Mg2NiWO6 in R3
functional: r2SCAN+U
vibrational entropy (50 K): 7 J/(mol K)
vibrational entropy (100 K): 32 J/(mol K)
vibrational entropy (200 K): 102 J/(mol K)
vibrational entropy (298 K): 168 J/(mol K)
vibrational entropy (600 K): 316 J/(mol K)
vibrational entropy (1000 K): 436 J/(mol K)

WFe2 Laves phase
functional: DFT-r2SCAN
vibrational entropy (50 K): 6.0 J/(mol K)
vibrational entropy (100 K): 24.6 J/(mol K)
vibrational entropy (200 K): 60.3 J/(mol K)
vibrational entropy (298 K): 86.1 J/(mol K)
vibrational entropy (600 K): 135.9 J/(mol K)
vibrational entropy (1000 K): 173.4 J/(mol K)

RbFe2Se3 in Cmcm
functional: r2SCAN+rVV10
vibrational entropy (50 K): 42.0 J/(mol K)
vibrational entropy (100 K): 99.0 J/(mol K)
vibrational entropy (200 K): 181.8 J/(mol K)
vibrational entropy (298 K): 237.0 J/(mol K)
vibrational entropy (600 K): 338.4 J/(mol K)
vibrational entropy (1000 K): 414.0 J/(mol K)

Bi2In3S7 in Cmc21
functional: r2SCAN+rVV10
vibrational entropy (50 K): 79 J/(mol K)
vibrational entropy (100 K): 187 J/(mol K)
vibrational entropy (200 K): 352 J/(mol K)
vibrational entropy (298 K): 461 J/(mol K)
vibrational entropy (600 K): 665 J/(mol K)
vibrational entropy (1000 K): 816 J/(mol K)

CdO in R3m
functional: DFT-r2SCAN
vibrational entropy (50 K): 9.8 J/(mol K)
vibrational entropy (100 K): 22.6 J/(mol K)
vibrational entropy (200 K): 43.0 J/(mol K)
vibrational entropy (298 K): 59.0 J/(mol K)
vibrational entropy (600 K): 90.8 J/(mol K)
vibrational entropy (1000 K): 115.6 J/(mol K)
experiment: CdO (rock-salt): standard entropy = 54.8 J/(mol K) (298 K)

Ba2ZnSbN in P21/m
functional: r2SCAN+rVV10
vibrational entropy (50 K): 31.5 J/(mol K)
vibrational entropy (100 K): 82.0 J/(mol K)
vibrational entropy (200 K): 151.5 J/(mol K)
vibrational entropy (298 K): 197.0 J/(mol K)
vibrational entropy (600 K): 281.0 J/(mol K)
vibrational entropy (1000 K): 344.0 J/(mol K)

La4Ni3O8 in I4/mmm
functional: r2SCAN+U
vibrational entropy (50 K): 28 J/(mol K)
vibrational entropy (100 K): 104 J/(mol K)
vibrational entropy (200 K): 255 J/(mol K)
vibrational entropy (298 K): 375 J/(mol K)
vibrational entropy (600 K): 614 J/(mol K)
vibrational entropy (1000 K): 801 J/(mol K)

Zn2Fe3RhO8 in R-3m
functional: r2SCAN+U
vibrational entropy (50 K): 11 J/(mol K)
vibrational entropy (100 K): 53 J/(mol K)
vibrational entropy (200 K): 157 J/(mol K)
vibrational entropy (298 K): 252 J/(mol K)
vibrational entropy (600 K): 463 J/(mol K)
vibrational entropy (1000 K): 633 J/(mol K)

KSrBe2(BO3)2F in P63/m
functional: DFT-r2SCAN
vibrational entropy (50 K): 16 J/(mol K)
vibrational entropy (100 K): 57 J/(mol K)
vibrational entropy (200 K): 142 J/(mol K)
vibrational entropy (298 K): 214 J/(mol K)
vibrational entropy (600 K): 382 J/(mol K)
vibrational entropy (1000 K): 532 J/(mol K)

LaAgMo2O8 in I-4
functional: DFT-r2SCAN
vibrational entropy (50 K): 32 J/(mol K)
vibrational entropy (100 K): 95 J/(mol K)
vibrational entropy (200 K): 206 J/(mol K)
vibrational entropy (298 K): 290 J/(mol K)
vibrational entropy (600 K): 469 J/(mol K)
vibrational entropy (1000 K): 614 J/(mol K)

AuSn in P21/m
functional: DFT-r2SCAN
vibrational entropy (50 K): 23.8 J/(mol K)
vibrational entropy (100 K): 50.8 J/(mol K)
vibrational entropy (200 K): 83.2 J/(mol K)
vibrational entropy (298 K): 102.6 J/(mol K)
vibrational entropy (600 K): 137.4 J/(mol K)
vibrational entropy (1000 K): 162.8 J/(mol K)
experiment: AuSn (P63/mmc): standard entropy = 93.7 J/(mol K) (298 K)

CrTiO3 in P1
functional: r2SCAN+U
vibrational entropy (50 K): 1.5 J/(mol K)
vibrational entropy (100 K): 10.5 J/(mol K)
vibrational entropy (200 K): 42.0 J/(mol K)
vibrational entropy (298 K): 74.0 J/(mol K)
vibrational entropy (600 K): 147.5 J/(mol K)
vibrational entropy (1000 K): 208.0 J/(mol K)